Calculated properties

rhombohedral Ag₂Al₇Gd₃ [R3̄m]
functional: DFT-r2SCAN
remark: metallic, and in good metals electrons carry most of the heat
B/G ratio: 1.45
speed of sound (longitudinal): 5.26 km s⁻¹
transverse sound velocity: 3.16 km s⁻¹
average speed of sound: 3.49 km s⁻¹
ΘD: 386 K
minimum lattice thermal conductivity: 0.89 W/m·K

orthorhombic perovskite CoO₃Tb
functional: r2SCAN+U
B/G ratio: 2.01
speed of sound (longitudinal): 6.54 km s⁻¹
transverse sound velocity: 3.58 km s⁻¹
average speed of sound: 3.99 km s⁻¹
ΘD: 546 K
minimum lattice thermal conductivity: 1.6 W/m·K

monoclinic O₄PdSe [C2/c]
functional: DFT-r2SCAN
B/G ratio: 1.78
speed of sound (longitudinal): 2.91 km s⁻¹
transverse sound velocity: 1.65 km s⁻¹
average speed of sound: 1.83 km s⁻¹
ΘD: 219 K
minimum lattice thermal conductivity: 0.56 W/m·K

C16H12CoN2O4 [Cc]
functional: r2SCAN+rVV10
B/G ratio: 3.64
speed of sound (longitudinal): 4.03 km s⁻¹
transverse sound velocity: 1.81 km s⁻¹
average speed of sound: 2.04 km s⁻¹
ΘD: 277 K
minimum lattice thermal conductivity: 0.89 W/m·K

Mn3RhIr12 [P4/mmm]
functional: DFT-r2SCAN
remark: metallic, and in good metals electrons carry most of the heat
B/G ratio: 1.66
speed of sound (longitudinal): 5.32 km s⁻¹
transverse sound velocity: 3.08 km s⁻¹
average speed of sound: 3.42 km s⁻¹
ΘD: 422 K
minimum lattice thermal conductivity: 1.1 W/m·K

orthorhombic Al₄CO₄ [Cmc2₁]
functional: DFT-r2SCAN
B/G ratio: 1.89
speed of sound (longitudinal): 9.26 km s⁻¹
transverse sound velocity: 5.16 km s⁻¹
average speed of sound: 5.75 km s⁻¹
ΘD: 740 K
minimum lattice thermal conductivity: 2.0 W/m·K

AgTi4Se8 [R-3m]
functional: DFT-r2SCAN
remark: metallic, and in good metals electrons carry most of the heat
B/G ratio: 2.40
speed of sound (longitudinal): 3.42 km s⁻¹
transverse sound velocity: 1.77 km s⁻¹
average speed of sound: 1.98 km s⁻¹
ΘD: 206 K
minimum lattice thermal conductivity: 0.47 W/m·K

rhombohedral CdN₃O₆Rb [R3]
functional: DFT-r2SCAN
B/G ratio: 2.42
speed of sound (longitudinal): 3.92 km s⁻¹
transverse sound velocity: 2.02 km s⁻¹
average speed of sound: 2.26 km s⁻¹
ΘD: 279 K
minimum lattice thermal conductivity: 0.76 W/m·K